Calculated properties

WC gives SiSn (P63mc, No. 186) ((0001)-plane biaxial strain: +3%, cell clamped out of plane) (remark: without LO-TO splitting) a top optical phonon of 324 cm⁻¹.

r2SCAN shifted to the HSE06 gap gives BaAg2GaF8 (P-1) a refractive index at long wavelengths of 2.30, an electronic permittivity of 5.31, a refractive index at 589 nm of 1.44, a birefringence at long wavelengths of 1.591, a birefringence at 589 nm of 0.575 and an onset of direct absorption at 1 per μm of 0.81 eV.

r2SCAN+rVV10 gives As2TeSe2 (C2/m, No. 12) an energy above hull of 2 meV/atom, a cohesive energy of 2.90 eV/atom, a density of 5.55 g/cm³ and a formation energy with spin-orbit coupling of -0.089 eV/atom.

HSE06 predicts that Na3UO4 (I4/mmm, No. 139) has a sizes of the largest moments within atomic spheres (U) of 0.82 μB.

r²SCAN gives a (12-1) slab of Y11Nb3O24 (P1, No. 1) (terminated by 5 O, with 4 O beneath, from the bulk band edges) a surface electron affinity of 2.6 eV.

r2SCAN+U predicts that TlMnCrO6 (C2, No. 5) has an energy above hull of 75 meV/atom, a density of 6.81 g/cm³ and a formation energy with spin-orbit coupling of -1.485 eV/atom.

HISS gives V_Te× (site 1 of 3) in SnGeSeTe (P3m1, No. 156) (supercell size: 48 atoms) a calculated gap between filled and empty levels of 0.172 eV.

HSE06 + SOC predicts that conduction electrons in Cu2GeO3 (Imm2, No. 44) has a Seebeck coefficient at 600 K (doping 1e+18 per cm³) of -473 μV/K, a Seebeck coefficient at 600 K (doping 1e+19 per cm³) of -278 μV/K and a Seebeck coefficient at 600 K (doping 1e+20 per cm³) of -111 μV/K.

HSE06 gives As_Si in sanbornite (BaSi2O5) a transition level above valence band (+1/-1) of 3.73 eV and a transition level below conduction band (+1/-1) of 2.88 eV.

r²SCAN gives largely disordered NiZr on amorphous HfO2 with 4.5 O/nm² between them (remark: a learned potential made the glass) a work function of the parted electrode of 3.953 eV.

PBEsol predicts that MgCd3Hg2Te6 (P3m1) (+3.6% uniaxial strain along [1-100]) has a calculated band gap of 0.0 eV.

r²SCAN gives Sr6MgAg2 (Immm) a states at the Fermi level of 0.85 per eV per atom.